Formula	Space group	Functional	Result
half-Heusler MgPdSb	-	r²SCAN	mean phonon frequency (Mg) 212 cm-1; mean phonon frequency (Pd) 118 cm-1; mean phonon frequency (Sb) 121 cm-1
zircon-type CrEuO4	-	r²SCAN	mean phonon frequency 359 cm-1; Debye temperature of the mean phonon frequency 688 K; widest phonon gap 214 cm-1; zero point energy 66.7 meV/atom; isochoric specific heat at 298 K 0.425 J/(g K)
GeMn2Se4	I-42m	r²SCAN+rVV10	mean phonon frequency (Mn) 166 cm-1; mean phonon frequency (Ge) 198 cm-1; mean phonon frequency (Se) 142 cm-1
NiPZr2	P2_1/m	r²SCAN	mean phonon frequency (Zr) 163 cm-1; mean phonon frequency (Ni) 184 cm-1; mean phonon frequency (P) 297 cm-1
AgMnCr4Se8	F-43m	r²SCAN	mean phonon frequency (Ag) 99 cm-1; mean phonon frequency (Mn) 169 cm-1; mean phonon frequency (Cr) 207 cm-1; mean phonon frequency (Se) 152 cm-1
As2C4F18N2Zn	P2_1/c	r²SCAN+rVV10	mean phonon frequency (Zn) 172 cm-1; mean phonon frequency (C) 899 cm-1; mean phonon frequency (As) 348 cm-1; mean phonon frequency (N) 601 cm-1; mean phonon frequency (F) 358 cm-1
GaIn3Sb4	I-42m	r²SCAN+rVV10	mean phonon frequency (In) 115 cm-1; mean phonon frequency (Ga) 157 cm-1; mean phonon frequency (Sb) 124 cm-1
BeTe4Zn3	I-42m	r²SCAN+rVV10	mean phonon frequency (Zn) 143 cm-1; mean phonon frequency (Be) 417 cm-1; mean phonon frequency (Te) 118 cm-1
Hf2N2Se	P6_3/mmc	r²SCAN	mean phonon frequency (Hf) 151 cm-1; mean phonon frequency (N) 547 cm-1; mean phonon frequency (Se) 164 cm-1
HfNi4Sb4Zr2	I-42m	r²SCAN	mean phonon frequency (Hf) 128 cm-1; mean phonon frequency (Zr) 186 cm-1; mean phonon frequency (Ni) 198 cm-1; mean phonon frequency (Sb) 145 cm-1
YAgSe2	P212121	r²SCAN	mean phonon frequency (Ag) 67 cm-1; mean phonon frequency (Y) 133 cm-1; mean phonon frequency (Se) 136 cm-1
Ba2Cs2S6U	C2/m	r²SCAN+rVV10	mean phonon frequency (Cs) 55 cm-1; mean phonon frequency (Ba) 89 cm-1; mean phonon frequency (U) 125 cm-1; mean phonon frequency (S) 200 cm-1
Dy2CuB8O16	P21/c	r²SCAN	mean phonon frequency (Dy) 134 cm-1; mean phonon frequency (Cu) 212 cm-1; mean phonon frequency (B) 890 cm-1; mean phonon frequency (O) 550 cm-1
O7ReTb3	Amm2	r²SCAN	mean phonon frequency (Tb) 136 cm-1; mean phonon frequency (Re) 194 cm-1; mean phonon frequency (O) 424 cm-1
AsPdY	Pnma	r²SCAN	mean phonon frequency (Y) 151 cm-1; mean phonon frequency (Pd) 95 cm-1; mean phonon frequency (As) 169 cm-1
Pr2Ru2O7	Fd-3m	r²SCAN	mean phonon frequency 330 cm-1; Debye temperature of the mean phonon frequency 634 K; widest phonon gap 0 cm-1; zero point energy 61.4 meV/atom; isochoric specific heat at 298 K 0.365 J/(g K)
As2Ca4Se	Fd-3m	r²SCAN+rVV10	mean phonon frequency (Ca) 175 cm-1; mean phonon frequency (As) 140 cm-1; mean phonon frequency (Se) 105 cm-1
CuF6FeNi	P4_2nm	r²SCAN+U	mean phonon frequency 262 cm-1; Debye temperature of the mean phonon frequency 502 K; widest phonon gap 0 cm-1; zero point energy 48.6 meV/atom; isochoric specific heat at 298 K 0.662 J/(g K)
O17Sc4Si5Sr	P2_1/m	r²SCAN	mean phonon frequency (Sr) 123 cm-1; mean phonon frequency (Sc) 285 cm-1; mean phonon frequency (Si) 591 cm-1; mean phonon frequency (O) 499 cm-1
actinium(III) bromide (AcBr3)	P6_3/m	r²SCAN+rVV10	mean phonon frequency (Ac) 81 cm-1; mean phonon frequency (Br) 107 cm-1
ScAsO3	C2/c	r²SCAN	mean phonon frequency (Sc) 267 cm-1; mean phonon frequency (As) 231 cm-1; mean phonon frequency (O) 428 cm-1
manganese(II) chromate (MnCrO4)	Cmcm	r²SCAN+U	mean phonon frequency (Mn) 191 cm-1; mean phonon frequency (Cr) 441 cm-1; mean phonon frequency (O) 432 cm-1
SrMg5Bi4	P-3m1	r²SCAN+rVV10	mean phonon frequency (Sr) 101 cm-1; mean phonon frequency (Mg) 190 cm-1; mean phonon frequency (Bi) 71 cm-1
AsBiMgO5	P-1	r²SCAN	mean phonon frequency (Bi) 110 cm-1; mean phonon frequency (Mg) 311 cm-1; mean phonon frequency (As) 331 cm-1; mean phonon frequency (O) 452 cm-1
cerium(III) oxychloride (CeOCl)	P4/nmm	r²SCAN+U	mean phonon frequency (Ce) 135 cm-1; mean phonon frequency (O) 379 cm-1; mean phonon frequency (Cl) 156 cm-1
As4Ca5	Cmce	r²SCAN+rVV10	mean phonon frequency (Ca) 171 cm-1; mean phonon frequency (As) 134 cm-1